## FeB-type CuLa
r2SCAN meta-GGA results
phonon energy ħω below which 50% of the resistivity ρ(77 K) arises: 8.0 meV